DFT results

We ran HSE06 without dispersion (on r2SCAN+rVV10's structures) on Bi2Cr5O18 in C2 (scheme: MBD-FI, parts: layers) and found that its HSE06 exfoliation energy without dispersion correction is -1.8 meV Å⁻².